Computed values

[PBEsol+DMFT] Co4Ni(100) slab [C2/m], 3.5-Å-thick slab: electronic specific heat coefficient Cel/T = 219.10 mJ/(mol K²)
[r2SCAN] Ag4Sb [I4/m]: energy above hull (E_hull) = 54 meV per atom, cohesive energy of the solid = 2.75 eV/atom, DOS at EF = 0.29 per eV per atom, bare Sommerfeld coefficient = 3.45 mJ/(mol K²), density ρ = 9.67 g/cm3, E_form (SOC) = 0.055 eV/atom
[r²SCAN+rVV10] melt-quenched amorphous Si23Al4.6Y4.6B3.2O64.6 (remark: a learned potential made the glass): vibrational entropy at 300 K = 1.82 k_B per atom, ZPE = 99.9 meV per atom
[r²SCAN+rVV10] Sr4TeSe3 [P2/c]: phonon entropy at 50 K = 45.6 J/(mol K), phonon entropy at 100 K = 134.4 J/(mol K), phonon entropy at 200 K = 256.8 J/(mol K), phonon entropy at 298 K = 332.8 J/(mol K), phonon entropy at 600 K = 470.4 J/(mol K), phonon entropy at 1000 K = 572.0 J/(mol K)
[PBEsol+DMFT] TiFe4Zn [F-43m]: electronic specific heat coefficient Cel/T = 71.28 mJ/(mol K²)
[r²SCAN, harmonic] Ni2Be [Pnma]: upper-to-lower edge frequency ratio of the lowest phonon band gap (r2SCAN, 1 if no gap) = 1.18, ZPVE (r²SCAN) = 54.2 meV per atom, entropy of lattice vibrations at 298 K at the r2SCAN level = 65.4 J/(mol K), CV per unit volume at 298 K (r²SCAN, harmonic) = 3.7 MJ/(m³·K)
[PBEsol+DMFT] Hf2TaRu(110) slab [P4/mmm], 4.5-Å-thick slab: electronic specific heat coefficient Cel/T = 9.176 mJ/(mol K²)
[r²SCAN, harmonic, at constant volume] Cs2Pd3S4 [Fmmm]: constant-volume heat capacity at 298 K (r2SCAN, harmonic approximation) = 207.9 J/(mol K)
[PBEsol] Na2AgSn [F-43m]: lowest zone-center optical phonon frequency (negative if imaginary) = 80.30 1/cm, mean linear expansion coefficient α at 300 K = 34.58 ppm/°C, average Grüneisen parameter at 300 K = 2.030, Cp(300 K) = 103.80 J/(mol K), entropy at 298.15 K = 173.44 J/(mol K)
[PBEsol+DMFT] CoPtAl5 [Cm]: electronic specific heat coefficient Cel/T = 7.273 mJ/(mol K²)
[PBEsol+DMFT] Hf2Ni6B [Fm-3m]: electronic specific heat coefficient Cel/T = 14.850 mJ/(mol K²)
[PBEsol+DMFT] CoPt5 [P4/mmm]: electronic specific heat coefficient Cel/T = 64.26 mJ/(mol K²)
[r2SCAN] MgInGa14 [Amm2]: energy above hull (E_hull) = 126 meV per atom, cohesive energy of the solid = 2.64 eV/atom, DOS at EF = 0.39 per eV per atom, bare Sommerfeld coefficient = 14.9 mJ/(mol K²), density ρ = 6.14 g/cm3
[r2SCAN] KBPO4F [Cc]: phonon entropy at 50 K = 12.0 J/(mol K), phonon entropy at 100 K = 39.2 J/(mol K), phonon entropy at 200 K = 91.2 J/(mol K), phonon entropy at 298 K = 134.4 J/(mol K), phonon entropy at 600 K = 236.8 J/(mol K), phonon entropy at 1000 K = 328.0 J/(mol K)
[first-order quasi-harmonic phonons in HSE06 (with r²SCAN's k-mesh correction)] wurtzite-derived ZnSiN2: coefficient of linear thermal expansion αL at 300 K, averaged over directions (HSE06 hybrid functional) = 4.0 ppm/°C, mean linear thermal expansion coefficient from 300 to 1000 K calculated with HSE06 = 5.6 ppm/°C, Grüneisen γ (300 K, HSE06) = 1.00, rate of pressure rise with temperature at constant volume (HSE06, 300 K) = 2.52 MPa/K, HSE06 bulk modulus (Reuss average) at 300 K = 206.6 GPa, Cp(300 K) from HSE06 = 63.2 J/(mol K)
[a learned potential, quasi-harmonic to first order, at constant pressure, without any electrons' part, on a structure that the potential relaxed and DFT didn't] GaHf3N2 [P6_3/mmc]: heat capacity at constant pressure at 300 K by a learned potential = 127.2 J/(mol K)